First-principles data

LiCm(CN2)2 [P21/m, no. 11] by r2SCAN => Cm-site μ_spin magnitude (incl. SO coupling) 6.37 Bohr magnetons
Al2O3(11−20) (corundum structure)–CuZn(110) interface by r²SCAN+rVV10 (remark: this method failed a lab check: a work of adhesion's change between two substrates) => work of separation W_sep 1.00 J m⁻², W_adh (upper limit 2 × metal surface energy) 1.00 J m⁻², θc 112 degrees
NbRh3(110) [Pm-3m]/SnSb2Te4(0001) [R-3m] interface by r²SCAN+rVV10 => closest atomic contact across the interface 2.62 Å, dipole-induced potential shift at the interface -0.225 eV
Mn1 Sn3 Te4 [Cmmm, no. 65] by r²SCAN+rVV10 => 3d-projected electron count per Mn site in the occupied bands 5.4, occupied Mn 3d band centre relative to EF -4.13 eV, 5s-projected electron count per Sn site in the occupied bands 1.9, occupied Sn 5s band centre relative to EF -6.63 eV, 5p-projected electron count per Sn site in the occupied bands 2.0, 5s-projected electron count per Te site in the occupied bands 1.8
Ca1 O10 S3 [P21/c, no. 14] by r2SCAN => C46 3.0 GPa
O6 Se2 Si1 [P21/c, no. 14] by r2SCAN => C11 198 GPa, C12 37.7 GPa, C13 25.5 GPa, C22 54.9 GPa, C23 44.3 GPa, C33 82.2 GPa
ZrHfAlOxNy glass (Zr:Hf:Al = 50:35:15, O:N = 84:16) by r2SCAN (remark: a learned potential made the glass) => DC dielectric constant 21.973
Fr2 O6 Pb3 [C2/m, no. 12] by r2SCAN => me* 2.50 m0
ordered LaGa1.5Al1.5 [P-6m2, no. 187] by r2SCAN => width of the hyperbolic frequency range 0.00 eV, mean imaginary dielectric constant ε₂ due to interband transitions at wavelengths of 800 to 2500 nm 37
RbGaI2 [R-3m] by r²SCAN+rVV10 shifted to the HSE06 gap => RI (long-wavelength limit) 2.08, electronic part of the relative permittivity (εel) 4.32, refractive index at a wavelength of 589 nm 2.18, Δn (long-wavelength limit) 0.047, double refraction for 589 nm light 0.060, Abbe number (νd) 14
cadmium gallate [P-42m, no. 111], neutral cadmium vacancy (V_Cd), 28 atoms/cell by MS-B86bl => calculated gap between the highest occupied and lowest unoccupied levels 1.027 eV
Ag1 Cl6 Na2 Pd1 [P1, no. 1] by r2SCAN => net spin moment 0.0 μ_B/atom